Computed values

formula & space group & functional & remark & result \\
\hline
tetragonal Tl$_{2}$HgSnS$_{4}$ & I-42m & r2SCAN+rVV10 & - & net moment 0.00 μB/formula unit \\
VReB & Cmcm & PBE & - & net magnetisation per formula unit 0.00 μ_B \\
CoPdZn2 & P4/mmm & r²SCAN & - & magnetic moment per formula unit 1.53 μB \\
Li2VSe2 & Fmm2 & PBEsol & another spin order may be lower & magnetic moment per formula unit 2.99 μB \\
tetragonal LiBa$_{2}$AgSe$_{2}$F$_{2}$ & P-4m2 & HSE06 & - & magnetic moment 0.00 μB per formula unit \\
Ca3FeSb & Pm-3m & r²SCAN & - & magnetic moment 0.00 μB/formula unit \\
orthorhombic WIr$_{2}$ & Pnma & r²SCAN & - & net moment per formula unit 0.00 μB \\
triclinic Y$_{2}$V$_{2}$O$_{7}$ & P-1 & r2SCAN+U & - & net magnetic moment 2.00 μB per formula unit \\
trigonal Rb$_{3}$CdMn$_{2}$Cl$_{9}$ & P-3m1 & r2SCAN+U+rVV10 & - & total magnetic moment 0.00 μB per formula unit \\
tetragonal Co$_{2}$PtNi & P4/mmm & RPBE & - & magnetic moment per formula unit 4.81 μB \\
In3Al7Sb10 & C222 & r2SCAN+rVV10 & - & net moment 0.00 μB/formula unit \\
monoclinic Cs$_{2}$CuMnCl$_{6}$ & C2/m & r2SCANh & - & magnetic moment 4.0 μB per formula unit \\
KSrTiTaO6 & F-43m & r²SCAN & - & magnetic moment 0.00 μB/formula unit \\
orthorhombic LiUFe$_{4}$Sb$_{4}$ & Cmmm & HSE06 & another spin order may be lower & total spin moment 13.22 μB per formula unit \\
orthorhombic caesium germanium bromide & Pmn2$_{1}$ & r2SCAN+rVV10 & - & magnetic moment per formula unit 0.00 μB \\
tetragonal In$_{4}$SbTe$_{3}$ & I4/mmm & r²SCAN & - & total magnetic moment 0.00 μB per formula unit \\
monoclinic SrZnAsP & P2$_{1}$/m & r2SCAN+rVV10 & - & total magnetic moment 0.00 μB/formula unit \\
cubic TaFeIrAl & F-43m & PBEsol & other calculations of this phase find no net moment & magnetic moment 0.98 μB per formula unit \\
RbSbBrF3 & P-1 & PBE & - & net magnetic moment 0.00 μB per formula unit \\
cubic Mn$_{6}$IrGe & Fm-3m & r²SCAN & the magnetic order is undecided & net moment 6.74 μB/formula unit \\
ScCuZnP2 & P3m1 & HSE06 & - & magnetic moment 0.00 μB per formula unit \\
orthorhombic La$_{4}$FeCoO$_{8}$ & Cmmm & PBE+U & another spin order may be lower & magnetic moment per formula unit 2.95 μB \\
NdAgBi2 & P4/nmm & r2SCAN+rVV10 & 4f moments left out & magnetic moment per formula unit 0.00 μB \\
tetragonal FePtPd$_{6}$ & P4/mmm & LDA & - & total magnetic moment per formula unit 4.72 μB \\
rhombohedral NiGeF$_{6}$ & R-3 & r²SCAN & - & magnetic moment 0.00 μB per formula unit \\
orthorhombic Mn$_{2}$Co$_{3}$Al & Cmmm & LDA & - & net magnetic moment 8.03 μB per formula unit \\
orthorhombic cobalt dibromide & Pnnm & r2SCAN+rVV10 & - & total spin moment 0.00 μB/formula unit \\
monoclinic Cu$_{2}$MnTiO$_{6}$ & P2/m & r2SCAN+U & the magnetic order is undecided & net moment 0.03 μB/formula unit \\
triclinic Cu$_{5}$In$_{17}$Se$_{28}$ & P1 & r2SCAN+rVV10 & - & total magnetic moment 0.00 μB/formula unit \\
Na3NdBi4 & P4/mmm & r2SCAN+rVV10 & 4f moments left out & total spin moment 0.00 μB per formula unit \\
trigonal dititanium oxide & P-31m & r²SCAN & - & total magnetic moment per formula unit 0.00 μB \\
RbVBr3 & P63/mmc & LDA & other calculations of this phase find no net moment & total spin moment per formula unit 2.95 μB \\